DFT results

Compound, Symmetry, Case, Functional, Remark, Surface energy [J/m²]
Ag3Se4Cl, C2, (110) surface, DFT (r2SCAN), -, 0.2
monoclinic Hf2Sb3Te, Cm, (2 0 -1)-oriented surface, r²SCAN+rVV10, -, 0.8
monoclinic KTl2BSe3, P21/m, (1 2 -1)-oriented surface, r²SCAN+rVV10, -, 0.3
orthorhombic Fe3V2O8(AsO4), Cmcm, (0 1 1)-oriented surface, r²SCAN+U, -, 1.1
tetragonal LiAgHg2CdTe4, P-42m, (1 0 1)-oriented surface, r²SCAN+rVV10, -, 0.3
hexagonal LiGa2, P63/mmc, (0001)-oriented surface, DFT (r2SCAN), -, 0.5
orthorhombic GaAl4Sb5, Imm2, (0 1 0)-oriented surface, r²SCAN+rVV10, -, 0.7
orthorhombic Cu3MoAsSe3, Pma2, (0 1 1)-oriented surface, DFT (r2SCAN), may be polar, 0.7